orthorhombic SnSe [Pnma, orthorhombic], H interstitial defect, in the growth regime where the defect forms most readily; r2SCAN+rVV10 with HSE06 band edges; defect formation energy at the valence band maximum (q = +1) 1.03 eV; defect formation energy at the valence band maximum (q = -1) 2.88 eV
Hf3Zr3GeBi2 [P3], 2 + 2 superlattice; DFT-PBEsol; formation energy -0.4 eV/atom
WZrSSe3 [P3m1, trigonal]; DFT-PBEsol; mean density of states in a window of roughly ±0.2 eV centred on EF 0.310 states/eV per atom
MgMoN2 (0001)/Zr3GeO8 (101) interface; r2SCAN+rVV10 with HSE06 band edges; barrier height for holes going from MgMoN2 to Zr3GeO8 4.42 eV; barrier height for electrons going from Zr3GeO8 to MgMoN2 -0.02 eV
Pt/GaSb (100); r2SCAN with HSE06 band edges (remark: this method failed a lab check: a barrier's change between two contacts on one III–V crystal; this method failed a lab check: a barrier's change between two nitrides or other such compounds on Si or Ge); barrier height ΦBn 0.447 eV; barrier height ΦBp 0.0903 eV
WSeS [P-3m1, trigonal], hole transport; r2SCAN+SOC (remark: The undoped crystal's own electrons and holes change the coefficient by 10 μV/K or more up to 10¹⁸ per cm³ at 600 K and up to 10¹⁹ at 900 K, and the second set's often at heavier doping and lower temperature too. Those values hang on the gap, and on giving electrons and holes the same relaxation time. r2SCAN usually makes a gap too narrow. HSE06 gives these bands a gap of 0.96 eV); Seebeck coefficient at 600 K and a carrier concentration of 1e+18 cm⁻³ 558 uV/K; Seebeck coefficient at 600 K and a carrier concentration of 1e+19 cm⁻³ 377 uV/K; Seebeck coefficient at 600 K and a carrier concentration of 1e+20 cm⁻³ 189 uV/K; Seebeck coefficient at 600 K and a carrier concentration of 1e+21 cm⁻³ 59 uV/K
HgAsP [R3m, rhombohedral]; r2SCAN+rVV10; energy above hull (E_hull) 63 meV atom⁻¹; cohesion energy 2.39 eV/atom; calculated density 6.85 g cm⁻³; SOC-corrected formation energy 0.084 eV/atom
Nb4Re [R-3m]; DFT (r2SCAN); plasma energy 6.27 eV; r.m.s. Fermi speed 5.87 ×10⁵ m/s; ρ0λ product 8.01 ×10⁻¹⁶ Ω m²; minimum plasma frequency 5.74 eV; maximum plasma frequency 6.51 eV; electrical resistivity times electron mean free path (ρ·λ) for transport along the best axis 7.30 ×10⁻¹⁶ Ω m²